Crystal & Space group & Theory & Result & lab value \\
\hline
β-LiUO2(AsO4) & P-1 & r2SCAN shifted to the HSE06 gap & long-wavelength limit of the optical refractive index n$_∞$ 1.77; high-frequency relative permittivity 3.12; n at 589 nm 1.79; long-wavelength Δn 0.048; birefringence at 589 nm 0.045; Abbe number V$_d$ 40 & - \\
ZrSnCl$_6$ & P$\bar{3}$1c, no. 163 & r2SCAN+rVV10 shifted to the HSE06 gap & long-wavelength limit of the optical refractive index n$_∞$ 2.02; high-frequency relative permittivity 4.07; n at 589 nm 2.12; long-wavelength Δn 0.159; birefringence at 589 nm 0.225; Abbe number V$_d$ 11 & - \\
Cs$_2$MnP$_2$O$_7$ & Pnma, no. 62 & r2SCAN+U shifted to the HSE06 gap & long-wavelength limit of the optical refractive index n$_∞$ 1.59; high-frequency relative permittivity 2.52; n at 589 nm 1.60; long-wavelength Δn 0.013; birefringence at 589 nm 0.014; Abbe number V$_d$ 65 & - \\
KNa$_2$Ni$_2$O$_4$ & P2$_1$/c, no. 14 & r2SCAN+U shifted to the HSE06 gap & long-wavelength limit of the optical refractive index n$_∞$ 1.97; high-frequency relative permittivity 3.90; n at 589 nm 2.38; long-wavelength Δn 0.547; birefringence at 589 nm 1.298; photon energy hν at the 1 per micron onset of direct absorption 2.26 eV & - \\
ordered W$_{0.75}$Mo$_{0.25}$Te$_{0.5}$Se$_{1.5}$ & P$\bar{6}$m2, no. 187 & r2SCAN shifted to the HSE06 gap + spin-orbit coupling & long-wavelength limit of the optical refractive index n$_∞$ 3.65; high-frequency relative permittivity 13.3; n at 589 nm 4.29; long-wavelength Δn 0.768; birefringence at 589 nm 1.166; photon energy hν at the 1 per micron onset of direct absorption 1.35 eV & - \\
Na$_3$PaSn$_2$Te$_6$ & C2/m, no. 12 & r2SCAN+rVV10 shifted to the HSE06 gap & long-wavelength limit of the optical refractive index n$_∞$ 3.11; high-frequency relative permittivity 9.64; n at 589 nm 3.68; long-wavelength Δn 0.505; birefringence at 589 nm 0.958; photon energy hν at the 1 per micron onset of direct absorption 1.72 eV & - \\
Fr3GaF6 & Fm-3m & r2SCAN shifted to the HSE06 gap + spin-orbit coupling & long-wavelength limit of the optical refractive index n$_∞$ 1.56; high-frequency relative permittivity 2.42; n at 589 nm 1.57; Abbe number V$_d$ 76; photon energy hν at the 1 per micron onset of direct absorption 7.69 eV; calculated excess of the optical onset over the energy gap 0.65 eV & - \\
Rb2NaBO3 & C2 & r2SCAN shifted to the HSE06 gap & long-wavelength limit of the optical refractive index n$_∞$ 1.59; high-frequency relative permittivity 2.51; n at 589 nm 1.60; long-wavelength Δn 0.038; birefringence at 589 nm 0.042; Abbe number V$_d$ 49 & - \\
Li$_3$In$_2$(PO$_4$)$_3$ & P2$_1$/c, no. 14 & r2SCAN shifted to the HSE06 gap & long-wavelength limit of the optical refractive index n$_∞$ 1.63; high-frequency relative permittivity 2.66; n at 589 nm 1.64; long-wavelength Δn 0.012; birefringence at 589 nm 0.012; Abbe number V$_d$ 68 & - \\
Rb$_2$NpF$_8$ & I4/mmm, no. 139 & r2SCAN shifted to the HSE06 gap & long-wavelength limit of the optical refractive index n$_∞$ 1.49; high-frequency relative permittivity 2.22; n at 589 nm 1.51; long-wavelength Δn 0.018; birefringence at 589 nm 0.022; Abbe number V$_d$ 31 & - \\
Ag$_3$ZrCl$_7$ & Cm, no. 8 & r2SCAN+rVV10 shifted to the HSE06 gap & long-wavelength limit of the optical refractive index n$_∞$ 1.93; high-frequency relative permittivity 3.71; n at 589 nm 1.98; long-wavelength Δn 0.024; birefringence at 589 nm 0.025; Abbe number V$_d$ 21 & - \\
Sr$_2$LaV$_3$O$_9$ & C2/m, no. 12 & r2SCAN+U shifted to the HSE06 gap & long-wavelength limit of the optical refractive index n$_∞$ 2.71; high-frequency relative permittivity 7.36; n at 589 nm 3.21; long-wavelength Δn 0.400; birefringence at 589 nm 3.090; photon energy hν at the 1 per micron onset of direct absorption 1.70 eV & - \\
CsTlAg2F6 & R3 & r2SCAN shifted to the HSE06 gap & long-wavelength limit of the optical refractive index n$_∞$ 1.64; high-frequency relative permittivity 2.69; n at 589 nm 1.68; long-wavelength Δn 0.009; birefringence at 589 nm 0.018; photon energy hν at the 1 per micron onset of direct absorption 3.12 eV & - \\
Rb$_2$Pr$_2$PaSe$_6$ & C2/m, no. 12 & r2SCAN+rVV10 shifted to the HSE06 gap & long-wavelength limit of the optical refractive index n$_∞$ 2.18; high-frequency relative permittivity 4.74; n at 589 nm 2.43; long-wavelength Δn 0.182; birefringence at 589 nm 0.414; photon energy hν at the 1 per micron onset of direct absorption 2.09 eV & - \\
RbYSe2 & P63/mmc & r2SCAN+rVV10 shifted to the HSE06 gap & long-wavelength limit of the optical refractive index n$_∞$ 2.24; high-frequency relative permittivity 5.03; n at 589 nm 2.38; long-wavelength Δn 0.089; birefringence at 589 nm 0.121; Abbe number V$_d$ 12 & - \\
C$_{19}$H$_{12}$BrN$_3$O$_2$ & P$\bar{1}$, no. 2 & r2SCAN+rVV10 shifted to the HSE06 gap & long-wavelength limit of the optical refractive index n$_∞$ 1.91; high-frequency relative permittivity 3.63; n at 589 nm 2.03; long-wavelength Δn 0.438; birefringence at 589 nm 0.573; photon energy hν at the 1 per micron onset of direct absorption 2.62 eV & - \\
ZnSO$_4$ & F$\bar{4}$3m, no. 216 & r2SCAN shifted to the HSE06 gap & long-wavelength limit of the optical refractive index n$_∞$ 1.41; high-frequency relative permittivity 2.00; n at 589 nm 1.42; Abbe number V$_d$ 71; photon energy hν at the 1 per micron onset of direct absorption 7.17 eV; calculated excess of the optical onset over the energy gap 0.67 eV & ZnSO4 (Pnma): refractive index = 1.658 (298 K) \\
Fr$_3$(HSeO$_4$)(SeO$_4$) & Cm, no. 8 & r2SCAN shifted to the HSE06 gap & long-wavelength limit of the optical refractive index n$_∞$ 1.65; high-frequency relative permittivity 2.73; n at 589 nm 1.67; long-wavelength Δn 0.041; birefringence at 589 nm 0.043; Abbe number V$_d$ 58 & - \\
BaCa$_2$MgSi$_2$O$_8$ & P$\bar{3}$m1, no. 164 & r2SCAN shifted to the HSE06 gap & long-wavelength limit of the optical refractive index n$_∞$ 1.75; high-frequency relative permittivity 3.06; n at 589 nm 1.77; long-wavelength Δn 0.044; birefringence at 589 nm 0.045; Abbe number V$_d$ 58 & - \\
monoclinic NaRhF4 & P2_1/c, monoclinic & r2SCAN shifted to the HSE06 gap & long-wavelength limit of the optical refractive index n$_∞$ 1.70; high-frequency relative permittivity 2.90; n at 589 nm 1.75; long-wavelength Δn 0.077; birefringence at 589 nm 0.113; Abbe number V$_d$ 16 & - \\
Na$_4$Sn$_3$F$_{10}$ & C2/c, no. 15 & r2SCAN shifted to the HSE06 gap & long-wavelength limit of the optical refractive index n$_∞$ 1.59; high-frequency relative permittivity 2.53; n at 589 nm 1.63; long-wavelength Δn 0.049; birefringence at 589 nm 0.066; Abbe number V$_d$ 21 & - \\
C$_8$H$_{12}$O$_2$ & P$\bar{1}$, no. 2 & r2SCAN+rVV10 shifted to the HSE06 gap & long-wavelength limit of the optical refractive index n$_∞$ 1.60; high-frequency relative permittivity 2.56; n at 589 nm 1.61; long-wavelength Δn 0.071; birefringence at 589 nm 0.075; Abbe number V$_d$ 70 & - \\
CsYCoCl$_6$ & C2, no. 5 & r2SCAN+U+rVV10 shifted to the HSE06 gap & long-wavelength limit of the optical refractive index n$_∞$ 1.65; high-frequency relative permittivity 2.74; n at 589 nm 1.68; long-wavelength Δn 0.011; birefringence at 589 nm 0.012; Abbe number V$_d$ 40 & - \\
ordered Zr$_{0.5}$Ti$_{0.5}$O$_2$ & P1, no. 1 & r2SCAN shifted to the HSE06 gap & long-wavelength limit of the optical refractive index n$_∞$ 2.24; high-frequency relative permittivity 5.00; n at 589 nm 2.30; long-wavelength Δn 0.121; birefringence at 589 nm 0.134; Abbe number V$_d$ 27 & Zr0.5Ti0.5O2 (Pbcn): refractive index = 2.2 (film, at 500 nm) \\